- W₃TeSe₅ (C2/m): r2SCAN+rVV10 volume of the conventional unit cell 777.2 Å³, number of atoms in the cell 36, volume per atom 21.59 Å³
- SnRuSr₂O₆ (P4/mmm): SevenNet-0 (machine-learned potential) volume of the conventional unit cell 133.2 Å³, number of formula units Z 1, volume per atom 13.32 Å³